* ZrTi2Ni9 in R-3m: r²SCAN net moment 0.00 μB per formula unit